{"compound": "YScCr2O6", "space_group": "R3", "method": "r2SCAN+U", "basal-plane hole effective mass [m_0]": 9.7, "hole effective mass along c [m_0]": 41}
{"compound": "C32H22CuN8O4S4", "space_group": "P1", "method": "r2SCAN+rVV10", "hole effective mass along a direction 14° from [011] [m_0]": 7.6, "hole effective mass along a direction 6° from [01−1] [m_0]": 14}
{"compound": "C10H16Cl2N4O3", "space_group": "P-1", "method": "r2SCAN+rVV10", "hole effective mass along a direction 2° from [011] [m_0]": 3.5}
{"compound": "brucite Mg(OH)2", "space_group": "P-3m1", "method": "r2SCAN+rVV10", "basal-plane hole effective mass [m_0]": 3.6, "hole effective mass along c [m_0]": 5.0}
{"compound": "C13H9ClF5N", "space_group": "Pc", "method": "r2SCAN+rVV10", "hole effective mass along c [m_0]": 21, "m*_h,b [m_0]": 22}
{"compound": "Rb4RuO4", "space_group": "C2/m", "method": "r²SCAN", "hole effective mass at 4° from the normal to the bc plane [m_0]": 29, "m*_h,b [m_0]": 44}
{"compound": "Ba4(CN2)N2", "space_group": "Pnma", "method": "r²SCAN", "m*_h,b [m_0]": 4.7, "hole effective mass along a [m_0]": 5.3, "hole effective mass along c [m_0]": 16}
{"compound": "ZnSbO2Cl", "space_group": "P21/m", "method": "r2SCAN+rVV10", "m_h* (15° from c) [m_0]": 0.73, "m*_h,b [m_0]": 0.97, "hole effective mass at 15° from the normal to the bc plane [m_0]": 4.7}